In₃PSb₂ in P3m1, No. 156 by GGA-PBE → unit-cell volume 201.1 Å³, number of atoms in the cell 6
Zr₂NbTi₃Ge₂Si in Amm2, No. 38 by PET-MAD-S 1.6 (machine-learned potential) → unit cell volume 313.7 Å³, number of atoms in the cell 18
Hf₂ZrSiO₈ in R3m, No. 160 by GGA-PBE → unit cell volume (hexagonal axes) 373.2 Å³, number of atoms in the cell 36
La2PdIrAl4 in Amm2 by HSE12+SOC → unit cell volume (Z = 2) 337.9 Å³
Ta₂Mo₂S₇Se in P3m1, No. 156 by r²SCAN+rVV10 → unit cell volume 227.3 Å³, number of formula units Z 1, volume per atom 18.94 Å³
V₂FeB₂ in P4/mbm, No. 127 by r2SCAN meta-GGA → unit cell volume 93.70 Å³, number of formula units Z 2
lithium indium telluride in P3̄m1, No. 164 by r2SCAN meta-GGA → conventional cell volume 109.5 Å³, number of formula units Z 1, volume per atom 27.37 Å³
GaSeCl in P3m1 by r²SCAN+rVV10 → unit cell volume (Z = 1) 77.22 Å³
Cu3AuAl2 in C2/m by r2SCAN meta-GGA → unit cell volume (24 atoms) 325.0 Å³
SrCuGaP₂ in P2₁/c, No. 14 by r2SCAN meta-GGA → unit cell volume (40 atoms) 769.6 Å³
Sn₃Pb₃Se₅Te in P3m1, No. 156 by GGA-PBEsol → unit-cell volume 335.4 Å³, number of formula units Z 1
Rb₉Mn₂Se₄Br₅ in I4/mmm, No. 139 by r²SCAN+rVV10 → cell volume 1498 Å³, number of atoms in the cell 40
LiPd₂B in R3m, No. 160 by r2SCAN meta-GGA → unit-cell volume (hexagonal axes, 12 atoms) 157.2 Å³, volume per atom 13.10 Å³
Fe₂Co₂PdPtMnNi in R3m, No. 160 by r2SCAN meta-GGA → cell volume V (hexagonal axes, 24 atoms) 310.1 Å³
titanium(III) oxychloride in Pmmn, No. 59 by RPBE (remark: it relaxed far from the starting structure) → unit cell volume (Z = 2) 123.3 Å³
CuZn2Te3 in Cmc21 by GGA-PBE → cell volume 674.9 Å³, number of atoms in the cell 24